DFT results

Formula & Symmetry & lab value & Theory & Result \\
\hline
Al$_{3}$Mn$_{4}$V$_{2}$ & P-3m1 & - & r²SCAN & energy above hull 15 meV/atom; cohesive energy 4.01 eV/atom; states at Fermi level 0.44 per eV per atom; unenhanced Sommerfeld coefficient 9.27 mJ/(mol K²); density 5.32 g/cm³ \\
PtU & Cmcm & PtU (phase not stated): Sommerfeld coefficient 110 mJ/(mol K²) (polycrystal, fit below 10 K with spin-wave term, specific heat) & r²SCAN & energy above hull 0.0 meV/atom; cohesive energy 6.42 eV/atom; states at Fermi level 1.18 per eV per atom; unenhanced Sommerfeld coefficient 5.54 mJ/(mol K²); density 15.7 g/cm³; formation energy with spin-orbit coupling -0.844 eV/atom \\
Ba$_{3}$MgO$_{9}$Pt$_{2}$ & P-3m1 & - & r²SCAN & energy above hull 51 meV/atom; cohesive energy 4.92 eV/atom; states at Fermi level 0.45 per eV per atom; unenhanced Sommerfeld coefficient 15.8 mJ/(mol K²); density 8.09 g/cm³; formation energy with spin-orbit coupling -1.965 eV/atom \\
Ce$_{2}$PaRb$_{3}$Se$_{6}$ & C2/m & - & r2SCAN+rVV10 & energy above hull 18 meV/atom; cohesive energy 4.70 eV/atom; states at Fermi level 0.54 per eV per atom; unenhanced Sommerfeld coefficient 15.4 mJ/(mol K²); density 5.28 g/cm³; formation energy with spin-orbit coupling -1.845 eV/atom \\
MgZr2 & Cmcm & - & r²SCAN & energy above hull 41 meV/atom; cohesive energy 4.34 eV/atom; states at Fermi level 0.69 per eV per atom; unenhanced Sommerfeld coefficient 4.89 mJ/(mol K²); density 4.96 g/cm³ \\
IrNbV$_{2}$ & P4$_{2}$/mmc & - & r²SCAN & energy above hull 84 meV/atom; cohesive energy 6.18 eV/atom; states at Fermi level 0.56 per eV per atom; unenhanced Sommerfeld coefficient 5.28 mJ/(mol K²); density 10.89 g/cm³; formation energy with spin-orbit coupling -0.463 eV/atom \\
Sc3Mg12Zr & P4/mmm & - & r²SCAN & energy above hull 16 meV/atom; cohesive energy 2.41 eV/atom; states at Fermi level 0.63 per eV per atom; unenhanced Sommerfeld coefficient 23.7 mJ/(mol K²); density 2.38 g/cm³ \\
NiTe$_{2}$Zr & Cmce & - & r2SCAN+rVV10 & energy above hull 14 meV/atom; cohesive energy 4.77 eV/atom; states at Fermi level 0.21 per eV per atom; unenhanced Sommerfeld coefficient 1.96 mJ/(mol K²); density 6.80 g/cm³; formation energy with spin-orbit coupling -0.790 eV/atom \\